At the HSE06 level, the (11-20) rhombohedral ZnInPS surface in R3m (ZnInPS-terminated, with ZnInPS beneath, from the bulk band edges) shows a surface electron affinity of 4.0 eV.